{"formula": "Cu2CoSiO5", "sg": "No. 12", "xc": "r2SCAN+U", "Weiss temperature θW [K]": -24}